Calculated properties

Compound  Symmetry  System  Method  Remark  Result
tetragonal TlCsSe  No. 129  -  r2SCAN+rVV10  -  energy above hull 76 meV/atom; cohesive energy 2.81 eV/atom; density 6.14 g/cm³; formation energy with spin-orbit coupling -0.838 eV/atom
Hf2MoCN2  Imm2  -  DFT-r2SCAN  -  formation energy -1.21 eV per atom
CaTi2O4  Cmcm  -  r2SCAN+U  -  electrons per atom (filled shells, Ti 3d) 2.2; band centre from the valence band top (filled shells, Ti 3d) -3.55 eV; electrons per atom (filled shells, O 2p) 5.1; band centre from the valence band top (filled shells, O 2p) -4.91 eV
trigonal NbTa2Te2Se4  No. 156  -  r2SCAN+rVV10  -  nearest neighbours (Ta–Se) 2.61 Å; nearest neighbours (Nb–Te) 2.78 Å
tetragonal Al2CuMn  No. 123  -  DFT-r2SCAN  -  reflectance (450 nm) 60 %; reflectance (550 nm) 57 %; reflectance (633 nm) 57 %; reflectance (650 nm) 57 %
In3GaAs3Sb  R3m  neutral In-on-Sb antisite, 32-atom cell  DFT-r2SCAN  -  calculated gap between filled and empty levels 0.000 eV
monoclinic Rb3BS3(10-2)  No. 14  -  r2SCAN+rVV10  -  surface energy 0.22 J/m²
triclinic Cu10MgO26P6  No. 2  -  r2SCAN+U  -  field gradient Vzz (Mg) 5.32 ×10²¹ V/m²; field gradient's asymmetry (Mg) 0.25; quadrupole coupling size (Mg) 25.6 MHz; highest NQR line (Mg) 7.59 MHz
triclinic Ti13O22  No. 2  -  r2SCAN+U  -  magnetic moment 0.00 μB per atom
Si2N2O  Cmc21  F on O's site next to interstitial H  DFT-HSE06  the host may rearrange around F_O–H_i(0)  transition level above valence band (+2/0) 1.93 eV; transition level below conduction band (+2/0) 4.68 eV; transition level above valence band (0/-2) 5.23 eV; transition level below conduction band (0/-2) 1.38 eV
monoclinic Al2CuNi  No. 8  -  optB86b-vdW  -  density of states within about 0.2 eV of the Fermi level 0.231 states/eV per atom; mean Fermi velocity 8.383 10⁵ m/s
tetragonal TaTl2SI5  No. 107  -  DFT-r2SCAN  -  highest zone-centre vibration of the computed cell 482.5 cm⁻¹
tetragonal Pd6MnZr(112)  No. 123  -  DFT-r2SCAN  -  adsorption energy of CO by r2SCAN -2.067 eV
tetragonal Ni9WGe2  No. 123  -  DFT-r2SCAN  -  absorption of a small sphere in water (400 to 700 nm) 12 μm²/μm³; absorption of a small sphere in water (700 to 1350 nm) 2.7 μm²/μm³
hexagonal GaTi2  No. 194  -  MS2  -  density of states within about 0.2 eV of the Fermi level 1.095 states/eV per atom
monoclinic Hf3C2O  No. 12  -  DFT-r2SCAN  -  shear modulus 161 GPa; Young's modulus 391 GPa; Poisson ratio 0.22; density 12.9 g/cm³; hydrostatic bulk modulus 231 GPa; universal anisotropy index 0.03